Calculated properties

Ag3Cs3As2 (R-3m)
functional: r²SCAN
total magnetic moment per formula unit: 0.00 μB